{"formula": "As1 Au1 Sn1", "sg": "C2, No. 5", "xc": "DFT (r2SCAN)", "remark": "doubtful: the gap is so narrow that the bands may be crossed or inverted", "calculated smallest direct gap [eV]": 0.650}